{"compound": "Ba2VN3", "space_group": "Cmce", "system": "neutral N vacancy, site 8f at 0 0.1 0.37, N-rich", "method": "r2SCAN", "unrelaxed formation energy [eV]": 3.83}
{"compound": "TmAlB4", "space_group": "Pbam", "system": "neutral Tm vacancy, Tm-rich", "method": "r2SCAN", "unrelaxed formation energy [eV]": 4.27}
{"compound": "Ni8GeSi7", "space_group": "P-1", "system": "neutral Va_{Si} center, 2i site at (0.45, 0.86, 0.63), Si-rich conditions", "method": "r2SCAN", "unrelaxed formation energy [eV]": 1.99, "change of net moment [μB]": 0.0}
{"compound": "ZnBeGe2As4", "space_group": "I-4", "system": "neutral Va_{As} center, under arsenic-rich conditions", "method": "r2SCAN", "unrelaxed formation energy [eV]": 3.07}
{"compound": "NiAs-type cobalt(II) sulfide", "system": "neutral Va_{S} center, under sulfur-rich conditions", "method": "r2SCAN", "unrelaxed formation energy [eV]": 2.00, "change of net moment [μB]": 0.0}
{"compound": "silicon pyrophosphate", "space_group": "P63/m", "system": "neutral Va_{Si} center, under silicon-rich conditions", "method": "r2SCAN", "unrelaxed formation energy [eV]": 17.96, "change of net moment [μB]": 4}
{"compound": "ScNiGe", "space_group": "Pnma", "system": "neutral Ge vacancy, Ge-rich", "method": "r2SCAN", "unrelaxed formation energy [eV]": 3.46, "change of net moment [μB]": 0.0}
{"compound": "WSc6O12", "space_group": "R-3", "system": "neutral Va_{W} center, under tungsten-rich conditions", "method": "r2SCAN", "unrelaxed formation energy [eV]": 19.32}
{"compound": "MoW3S8", "space_group": "P-6m2", "system": "neutral Va_{Mo} center, under molybdenum-rich conditions", "method": "r2SCAN+rVV10", "unrelaxed formation energy [eV]": 7.49, "change of net moment [μB]": 0.0}
{"compound": "Al2Cu2Te3Se", "space_group": "C2", "system": "neutral Va_{Te} center, Wyckoff 4c, x = 0.25, y = 0.74, z = 0.76, tellurium-rich", "method": "r2SCAN+rVV10", "unrelaxed formation energy [eV]": 4.30, "change of net moment [μB]": 0.0}
{"compound": "Sc6P3Se2S", "space_group": "C2/m", "system": "neutral Va_{P} center, 2a position, fractional coordinates 0, 0, 0, phosphorus-rich environment", "method": "r2SCAN", "unrelaxed formation energy [eV]": 4.22, "change of net moment [μB]": 0.0}
{"compound": "Sn3Zr5O", "space_group": "P63/mcm", "system": "neutral Va_{Sn} center, under tin-rich conditions", "method": "r2SCAN", "unrelaxed formation energy [eV]": 3.73, "change of net moment [μB]": 0.0}
{"compound": "Tc3Th8Te4S", "space_group": "R-3m", "system": "neutral Va_{Th} center, Wyckoff position 18h (0.16, 0.84, 0.1), in the Th-rich limit", "method": "r2SCAN+rVV10", "unrelaxed formation energy [eV]": 3.45, "change of net moment [μB]": 0.0}
{"compound": "Ca2BiO6As", "space_group": "Cmc21", "system": "neutral Va_{O} center, 8b site (0.16, 0.24, 0.34), under O-rich conditions", "method": "r2SCAN", "unrelaxed formation energy [eV]": 3.74, "change of net moment [μB]": 0.0}
{"compound": "indium oxyfluoride", "space_group": "Fddd", "system": "neutral Va_{F} center, under fluorine-rich conditions", "method": "r2SCAN", "unrelaxed formation energy [eV]": 4.73}
{"compound": "delafossite YCuO2", "space_group": "R-3m", "system": "neutral Y vacancy, Y-rich", "method": "r2SCAN", "unrelaxed formation energy [eV]": 12.95, "change of net moment [μB]": 3}
{"compound": "Sn2Cu2Sr", "space_group": "C2/m", "system": "neutral Va_{Sn} center, under tin-rich conditions", "method": "r2SCAN", "unrelaxed formation energy [eV]": 2.05, "change of net moment [μB]": 0.0}
{"compound": "ZnMg3O4", "space_group": "Cm", "system": "neutral Va_{O} center, 2a position, fractional coordinates 0.3, 0, 0.3, oxygen-rich environment", "method": "r2SCAN", "unrelaxed formation energy [eV]": 5.49, "change of net moment [μB]": 0.0}
{"compound": "TiSe5", "space_group": "Cmcm", "system": "neutral Va_{Se} center, 8f position, fractional coordinates 0, 0.43, 0.65, selenium-rich environment", "method": "r2SCAN+rVV10", "unrelaxed formation energy [eV]": 1.47, "change of net moment [μB]": 0.0}
{"compound": "pyrite-type GeN2", "system": "neutral Va_{N} center, under nitrogen-rich conditions", "method": "r2SCAN", "unrelaxed formation energy [eV]": 2.55, "change of net moment [μB]": 1}
{"compound": "AuMgBa4", "space_group": "P-1", "system": "neutral Va_{Au} center, under gold-rich conditions", "method": "r2SCAN", "unrelaxed formation energy [eV]": 1.86}
{"compound": "Sc5Sb3S", "space_group": "P63/mcm", "system": "neutral Va_{Sb} center, under antimony-rich conditions", "method": "r2SCAN", "unrelaxed formation energy [eV]": 3.81, "change of net moment [μB]": 0.0}
{"compound": "Ir3Y2Ge5", "space_group": "Ibam", "system": "neutral Va_{Ir} center, 4a position, fractional coordinates 0, 0, 0.25, iridium-rich environment", "method": "r2SCAN", "unrelaxed formation energy [eV]": 1.81, "change of net moment [μB]": 0.0}
{"compound": "monoclinic strontium aluminate", "system": "neutral Va_{Sr} center, 2a position, fractional coordinates 0.25, 0.99, 0.49, strontium-rich environment", "method": "r2SCAN", "unrelaxed formation energy [eV]": 11.55, "change of net moment [μB]": 2}
{"compound": "Ruddlesden–Popper Ru3Sr4O10", "space_group": "Cmce", "system": "neutral Va_{O} center, 8f position, fractional coordinates 0, 0.2, 0.3, oxygen-rich environment", "method": "r2SCAN", "unrelaxed formation energy [eV]": 4.19, "change of net moment [μB]": 0.0}
{"compound": "Al2Pt5Y", "space_group": "I4/mmm", "system": "neutral Va_{Al} center, under aluminum-rich conditions", "method": "r2SCAN", "unrelaxed formation energy [eV]": 2.60, "change of net moment [μB]": 0.0}